Calculated properties

[SevenNet-l3i5 (machine-learned potential)] CeTeCl (space group P4/nmm): volume of the unit cell (6 atoms) = 166.9 Å³
[GGA-PBE] Fe2CoNi (space group Pmmm): volume of the unit cell (4 atoms) = 45.36 Å³, volume per atom = 11.34 Å³